{"formula": "CsF3RbTl", "sg": "P2_1/m", "xc": "DFT-r2SCAN", "volume of the unit cell (Z = 2) [Å³]": 295.9}
{"formula": "Hf2N2O", "sg": "I4/mmm", "xc": "PET-OMAD-S (machine-learned potential)", "cell volume V [Å³]": 170.1, "number of atoms in the cell": 10}
{"formula": "cubic double perovskite Ba2MgO6W", "xc": "PET-OMat-S (machine-learned potential)", "unit cell volume (40 atoms) [Å³]": 557.2}
{"formula": "Pt9Sn2Ta", "sg": "P-3m1", "xc": "DFT-r2SCAN", "volume of the unit cell (Z = 1) [Å³]": 193.2}
{"formula": "Y2NiCd", "sg": "P21/m", "xc": "DFT-r2SCAN", "unit-cell volume (8 atoms) [Å³]": 186.5, "volume per atom [Å³]": 23.31}
{"formula": "BaCuLaO4", "sg": "I4mm", "xc": "r2SCAN+D4", "unit cell volume [Å³]": 194.8, "number of formula units Z": 2}
{"formula": "Fe2Mn5Ni3", "sg": "P4/mmm", "xc": "SevenNet-l3i5 (machine-learned potential)", "volume of the conventional unit cell [Å³]": 115.1, "number of atoms in the cell": 10, "volume per atom [Å³]": 11.51}
{"formula": "Pt3Rh3Al2", "sg": "Pmmm", "xc": "DFT-PBEsol", "cell volume [Å³]": 112.1, "number of formula units Z": 1}